First-principles data

We ran r2SCAN with HSE06 band edges on N on Al's site in InAlN2 [Pmc21] and found that its unpaired electrons (charge +2) is 0.00, its unpaired electrons (charge +1) is 1, its unpaired electrons (charge 0) is 0.00 and its unpaired electrons (charge -2) is 0.00.
We ran r2SCAN with HSE06 band edges on aluminum on the calcium site (AlCa) in Ca<sub>11</sub>Al<sub>14</sub>O<sub>32</sub> [C2] (on the 4c site with fractional coordinates (0.13, 0.36, 0.39)) (remark: further charges may be stable) and found that its unpaired electrons (charge +1) is 0.00 and its unpaired electrons (charge 0) is 1.
We ran r2SCAN+rVV10 with HSE06 band edges on Zn on Te's site in Zn3BeTe4 [I-42m] and found that its unpaired electrons (charge +2) is 0.00, its unpaired electrons (charge +1) is 1, its unpaired electrons (charge 0) is 0.00, its unpaired electrons (charge -1) is 1 and its unpaired electrons (charge -2) is 0.00.
We ran r2SCAN with HSE06 band edges on phosphorus replacing silicon (PSi) in Cu<sub>2</sub>ZnSiSe<sub>2</sub>S<sub>2</sub> [C2] and found that its unpaired electrons (charge +1) is 0.00, its unpaired electrons (charge 0) is 1 and its unpaired electrons (charge -1) is 0.00.
We ran r2SCAN with HSE06 band edges on tin replacing indium (SnIn) in AgZn<sub>3</sub>InS<sub>5</sub> [P1] (1a (1.0, 0.6, 0.8)) and found that its unpaired electrons (charge +1) is 0.00, its unpaired electrons (charge 0) is 1 and its unpaired electrons (charge -1) is 0.00.
We ran r2SCAN with HSE06 band edges on a copper vacancy (Vac<sub>Cu</sub>) in RbCu<sub>2</sub>VS<sub>4</sub> [Ama2] (4a (0, 0, 0.26)) and found that its unpaired electrons (charge 0) is 1 and its unpaired electrons (charge -1) is 0.00.
We ran r2SCAN+rVV10 with HSE06 band edges on Te vacancy in 3R-MoTe2 [R3m] (site 3a at 0 0 0.25) (remark: further charges may be stable) and found that its unpaired electrons (charge 0) is 0.00 and its unpaired electrons (charge -1) is 1.
When Br on S's site in RhSF [P3m1] is calculated with r2SCAN+rVV10 with HSE06 band edges, the unpaired electrons (charge +1) is 0.00, the unpaired electrons (charge 0) is 1 and the unpaired electrons (charge -1) is 2.
We ran r2SCAN with HSE06 band edges on copper replacing magnesium (CuMg) in MgSO<sub>4</sub>·H<sub>2</sub>O [C2/c] and found that its unpaired electrons (charge +1) is 2, its unpaired electrons (charge 0) is 1 and its unpaired electrons (charge -1) is 0.00.
When a hydrogen vacancy (VH) in CaH<sub>2</sub>P<sub>2</sub>O<sub>7</sub> [C2/c] is calculated with r2SCAN with HSE06 band edges (remark: further charges may be stable), the unpaired electrons (charge 0) is 1 and the unpaired electrons (charge -1) is 0.00.
We ran r2SCAN with HSE06 band edges on nickel replacing tin (NiSn) in Ca<sub>2</sub>SnO<sub>4</sub> [Pbam] (remark: further charges may be stable) and found that its unpaired electrons (charge +2) is 0.00, its unpaired electrons (charge +1) is 1, its unpaired electrons (charge 0) is 0.00, its unpaired electrons (charge -1) is 1 and its unpaired electrons (charge -2) is 2.
When Ti on Ga's site in zinc-blende GaAs [F-43m] is calculated with r2SCAN with HSE06 band edges, the unpaired electrons (charge +1) is 0.00, the unpaired electrons (charge 0) is 1 and the unpaired electrons (charge -1) is 2.
We ran r2SCAN with HSE06 band edges on an oxygen vacancy (VO) in podlesnoite (BaCa<sub>2</sub>(CO<sub>3</sub>)<sub>2</sub>F<sub>2</sub>) (Wyckoff position 16h (0.2, 0.16, 0.13)) (remark: further charges may be stable) and found that its unpaired electrons (charge +2) is 0.00, its unpaired electrons (charge +1) is 1 and its unpaired electrons (charge 0) is 0.00.
We ran r2SCAN+rVV10 with HSE06 band edges on chlorine replacing oxygen (ClO) in Pd(IO<sub>3</sub>)<sub>2</sub> [Pbca] (on the 8c site with fractional coordinates (0.12, 0.68, 0.61)) and found that its unpaired electrons (charge +1) is 0.00, its unpaired electrons (charge 0) is 1 and its unpaired electrons (charge -1) is 0.00.
We ran r2SCAN+rVV10 with HSE06 band edges on As on S's site in Se2S [C2] and found that its unpaired electrons (charge 0) is 1 and its unpaired electrons (charge -1) is 0.00.
We ran r2SCAN with HSE06 band edges on hydrogen replacing oxygen (HO) in rutile TiO<sub>2</sub> (remark: further charges may be stable) and found that its unpaired electrons (charge +1) is 0.00 and its unpaired electrons (charge 0) is 1.
We ran r2SCAN+rVV10 with HSE06 band edges on a tin vacancy (VSn) in Rb<sub>2</sub>Hg<sub>2</sub>SnTe<sub>4</sub> [C2/m] (remark: further charges may be stable) and found that its unpaired electrons (charge -1) is 1 and its unpaired electrons (charge -2) is 0.00.
When germanium replacing arsenic (GeAs) in BaGa<sub>2</sub>As<sub>2</sub> [P2<sub>1</sub>/c] (4e site (0.24, 0.68, 0.05)) is calculated with r2SCAN+rVV10 with HSE06 band edges, the unpaired electrons (charge 0) is 1 and the unpaired electrons (charge -1) is 0.00.
We ran r2SCAN with HSE06 band edges on an iodine vacancy (VI) in Li<sub>2</sub>(OH)I [Pnma] and found that its unpaired electrons (charge +1) is 0.00, its unpaired electrons (charge 0) is 1 and its unpaired electrons (charge -1) is 0.00.
When Cl on O's site in AgMoO2(PO4) [P21/c] (site 4e at 0.04 0.16 0.76) is calculated with r2SCAN with HSE06 band edges, the unpaired electrons (charge +1) is 0.00 and the unpaired electrons (charge 0) is 1.
We ran r2SCAN+rVV10 with HSE06 band edges on manganese replacing gallium (MnGa) in HgGa<sub>4</sub>As<sub>4</sub>Se [R3m] (3a (0, 0, 0.8)) and found that its unpaired electrons (charge 0) is 4 and its unpaired electrons (charge -1) is 5.
When a germanium vacancy (VGe) in Ga<sub>2</sub>GeO<sub>5</sub> [Cmcm] is calculated with r2SCAN with HSE06 band edges, the unpaired electrons (charge +1) is 1, the unpaired electrons (charge 0) is 2, the unpaired electrons (charge -1) is 1, the unpaired electrons (charge -2) is 0.00, the unpaired electrons (charge -3) is 1 and the unpaired electrons (charge -4) is 0.00.
When lithium replacing strontium (LiSr) in Sr<sub>6</sub>CaHf(BO<sub>3</sub>)<sub>6</sub> [R-3] is calculated with r2SCAN with HSE06 band edges (remark: further charges may be stable), the unpaired electrons (charge 0) is 1 and the unpaired electrons (charge -1) is 0.00.
When nickel replacing lithium (NiLi) in beta-NaFeO2-type LiInSe<sub>2</sub> is calculated with r2SCAN+rVV10 with HSE06 band edges (remark: further charges may be stable), the unpaired electrons (charge +1) is 2, the unpaired electrons (charge 0) is 1 and the unpaired electrons (charge -1) is 0.00.